Simulation summary

| Formula | Space group | Functional | Result |
|---|---|---|---|
| Co1 Ru1 Sc4 | I422 | PET-OMat-S (machine-learned potential) | unit cell volume 232.9 Å³; number of formula units Z 2 |
| Ac1 Al1 Li2 S4 | P3$_{1}$21 | r2SCAN | cell volume 521.3 Å³; number of formula units Z 3 |
| O6 Sr2 Ti1 Zr1 | I4/m | PBEsol | unit cell volume 255.2 Å³; number of formula units Z 2; volume per atom 12.76 Å³ |
| Al1 Pd6 Pt1 | Fm-3m | PBE | volume of the unit cell (Z = 4) 483.2 Å³; volume per atom 15.10 Å³ |
| Al4 As1 Ga2 P5 | P3m1 | PBEsol | unit cell volume 248.9 Å³; number of atoms in the cell 12; volume per atom 20.74 Å³ |
| C4 Ta2 V1 W1 | R-3m | r2SCAN | unit cell volume (hexagonal axes, Z = 3) 250.9 Å³ |
| F8 Si1 Sr2 | C2/m | HSE06 | unit cell volume (22 atoms) 315.8 Å³ |
| C6 Cl6 O2 | C2/c | r2SCAN+D4 | conventional cell volume 1056 Å³; number of atoms in the cell 56 |